DFT results

compound; space group; functional; mean linear expansion coefficient α at 300 K [ppm/°C]; Grüneisen coefficient at a temperature of 300 K; heat capacity Cp at 300 K [J/(mol K)]; entropy at 298.15 K [J/(mol K)]; measured
AlB2-type MgB2; P6/mmm; LDA; 7.999; 1.303; 48.51; 33.30; linear thermal expansion coefficient = 8.3 10⁻⁶/K (298 K, approximate value), heat capacity = 48.09 J/(mol K) (298.81 K, corrected for impurities), standard entropy = 8.6 cal/(mol K) (298 K)
NbV3Fe4Sb4; P-43m; PET-OMAD-S (machine-learned potential); 7.403; 1.524; 276.4; 340.6; -